Simulation summary

compound & symmetry & functional & volume of the conventional unit cell [Å³] & number of atoms in the cell \\
\hline
Al1 Ga3 P2 Sb2 & Pm, monoclinic & DFT-PBEsol & 192.8 & 8 \\